With PBEsol+SOC, we obtain for Mg in Im-3m a unit-cell volume (2 atoms) of 44.83 Å³.
Calculations on C14H8S2 in P21/c with r2SCAN+rVV10 yield a unit-cell volume (48 atoms) of 513.6 Å³.
With DFT-PBEsol, we obtain for Hf6PtSn in R-3 a unit-cell volume (hexagonal axes, 24 atoms) of 475.9 Å³.
Calculations on Cr4MoW3N8 in P-3m1 with PET-OMat-S (machine-learned potential) yield a unit-cell volume of 149.3 Å³, a number of formula units Z of 1 and a volume per atom of 9.329 Å³.
With RPBE, we obtain for ordered GaP0.375As0.625 in R3m a unit-cell volume (hexagonal axes, 48 atoms) of 1145 Å³ and a volume per atom of 23.86 Å³.
With SevenNet-0 (machine-learned potential), we obtain for ordered Ta0.5Nb0.5P in P3m1 (remark: doubtful: it relaxed to a cell whose proportions differ from the given one's by over 8%) a unit-cell volume (4 atoms) of 73.75 Å³.
With SevenNet-0 (machine-learned potential), we obtain for Mn3Al in Fm-3m (remark: not the ground state) a unit-cell volume of 187.1 Å³ and a number of formula units Z of 4.
With DFT-r2SCAN, we obtain for Sc6Se2S3 in C2/m a unit-cell volume (22 atoms) of 435.8 Å³ and a volume per atom of 19.81 Å³.